1. platinum chromium oxide (PtCrO2) in C2/m: DFT-PBEsol unit-cell volume 85.99 Å³, number of atoms in the cell 8